DFT results

formula	system	method	remark	electron affinity [eV]
ZnPbSeTe	2D form, two layers, turned 180°, Se over a hollow	v2-sregTM	doubtful	4.32